Simulation summary

Calculations on TiCaKCl₆ (C2/c) with r2SCAN+U+rVV10 yield a valence band edge splitting ΔE_v between spin channels of 1.82 eV and an absolute difference between majority- and minority-spin CBM energies of 0.64 eV. With r2SCAN+rVV10, we obtain for EuCl₃·6H₂O (P2/c) a valence band edge splitting ΔE_v between spin channels of 0.09 eV and an absolute difference between majority- and minority-spin CBM energies of 3.85 eV. Calculations on Ni₅ZrO₁₀B₂ (Pmc2₁) with r2SCAN+U yield a valence band edge splitting ΔE_v between spin channels of 0.57 eV and an absolute difference between majority- and minority-spin CBM energies of 0.06 eV. Calculations on La2MnFeO6 (P-1) with r2SCAN+U yield a valence band edge splitting ΔE_v between spin channels of 0.64 eV and an absolute difference between majority- and minority-spin CBM energies of 1.05 eV.